Computed values

V4NiGaC2 (space group #187) was studied in r2SCAN, where its energy above hull equals 64 meV/atom, its cohesive energy equals 5.65 eV/atom, its states at Fermi level equals 0.55 per eV per atom, its unenhanced Sommerfeld coefficient equals 10.40 mJ/(mol K²) and its density equals 6.57 g/cm³.
BaPtBr5 (space group #15) was studied in r2SCAN+rVV10, where its energy above hull equals 47 meV/atom, its cohesive energy equals 3.50 eV/atom, its states at Fermi level equals 0.03 per eV per atom, its unenhanced Sommerfeld coefficient equals 0.49 mJ/(mol K²), its density equals 5.96 g/cm³ and its formation energy with spin-orbit coupling equals -1.243 eV/atom.
Within r2SCAN, ordered Sr0.5Ca0.5Sn2 (space group #216) is found to have an energy above hull of 175 meV/atom, a cohesive energy of 3.22 eV/atom, a states at Fermi level of 0.26 per eV per atom, an unenhanced Sommerfeld coefficient of 1.86 mJ/(mol K²), a density of 5.65 g/cm³ and a formation energy with spin-orbit coupling of -0.399 eV/atom.
Within r2SCAN, LaMgAu2Zn2 (space group #164) is found to have an energy above hull of 0.0 meV/atom, a cohesive energy of 3.18 eV/atom, a states at Fermi level of 0.58 per eV per atom, an unenhanced Sommerfeld coefficient of 8.28 mJ/(mol K²), a density of 9.30 g/cm³ and a formation energy with spin-orbit coupling of -0.628 eV/atom.
Within r2SCAN, Co6Ge2P (space group #189) is found to have an energy above hull of 81 meV/atom, a cohesive energy of 4.51 eV/atom, a states at Fermi level of 0.31 per eV per atom, an unenhanced Sommerfeld coefficient of 6.66 mJ/(mol K²) and a density of 8.53 g/cm³.
LaY2Ni4Al2 (space group C2/m) was studied in r2SCAN, where its energy above hull equals 0.0 meV/atom, its cohesive energy equals 4.74 eV/atom, its states at Fermi level equals 0.67 per eV per atom, its unenhanced Sommerfeld coefficient equals 14.31 mJ/(mol K²) and its density equals 6.01 g/cm³.
Ta3NbMoS10 (space group #160) was studied in r2SCAN+rVV10, where its energy above hull equals 10 meV/atom, its cohesive energy equals 5.73 eV/atom, its states at Fermi level equals 0.12 per eV per atom, its unenhanced Sommerfeld coefficient equals 4.2 mJ/(mol K²), its density equals 6.04 g/cm³ and its formation energy with spin-orbit coupling equals -1.158 eV/atom.
LiTlRu2O8 (space group #148) was studied in r2SCAN, where its energy above hull equals 106 meV/atom, its cohesive energy equals 4.24 eV/atom, its states at Fermi level equals 0.41 per eV per atom, its unenhanced Sommerfeld coefficient equals 11.6 mJ/(mol K²), its density equals 5.06 g/cm³ and its formation energy with spin-orbit coupling equals -0.975 eV/atom.
Nb6MoIn (space group #200) was studied in r2SCAN, where its energy above hull equals 24 meV/atom, its cohesive energy equals 5.88 eV/atom, its states at Fermi level equals 0.66 per eV per atom, its unenhanced Sommerfeld coefficient equals 12.48 mJ/(mol K²) and its density equals 8.81 g/cm³.
Within r2SCAN+rVV10, Rb3KPd2As2 (space group Pm) is found to have an energy above hull of 2 meV/atom, a cohesive energy of 2.76 eV/atom, a states at Fermi level of 0.31 per eV per atom, an unenhanced Sommerfeld coefficient of 5.84 mJ/(mol K²) and a density of 4.66 g/cm³.
Within r2SCAN, Ba2Mn2P2N (space group #12) is found to have an energy above hull of 0.0 meV/atom, a cohesive energy of 4.18 eV/atom, a states at Fermi level of 0.28 per eV per atom, an unenhanced Sommerfeld coefficient of 4.62 mJ/(mol K²) and a density of 5.12 g/cm³.
Within r2SCAN, NbWMo2 (space group #216) is found to have an energy above hull of 41 meV/atom, a cohesive energy of 6.48 eV/atom, a states at Fermi level of 0.47 per eV per atom, an unenhanced Sommerfeld coefficient of 4.48 mJ/(mol K²), a density of 12.01 g/cm³ and a formation energy with spin-orbit coupling of -0.059 eV/atom.
Within r2SCAN, Sc2NiGa (space group #225) is found to have an energy above hull of 52 meV/atom, a cohesive energy of 4.44 eV/atom, a states at Fermi level of 0.57 per eV per atom, an unenhanced Sommerfeld coefficient of 5.36 mJ/(mol K²) and a density of 5.26 g/cm³.
Within r2SCAN, NiRhPt2 (space group #65) is found to have an energy above hull of 1 meV/atom, a cohesive energy of 5.46 eV/atom, a states at Fermi level of 0.92 per eV per atom, an unenhanced Sommerfeld coefficient of 8.72 mJ/(mol K²), a density of 16.41 g/cm³ and a formation energy with spin-orbit coupling of -0.089 eV/atom.
Dy6SbO12 (space group R-3) was studied in r2SCAN, where its energy above hull equals 22 meV/atom, its states at Fermi level equals 0.41 per eV per atom, its unenhanced Sommerfeld coefficient equals 18.2 mJ/(mol K²), its density equals 8.34 g/cm³ and its net moment without 4f moments equals 1 μB per formula unit.
Within r2SCAN, Ba2Ag6AuZn (space group #12) is found to have an energy above hull of 92 meV/atom, a cohesive energy of 2.82 eV/atom, a states at Fermi level of 0.46 per eV per atom, an unenhanced Sommerfeld coefficient of 10.8 mJ/(mol K²), a density of 7.77 g/cm³ and a formation energy with spin-orbit coupling of -0.200 eV/atom.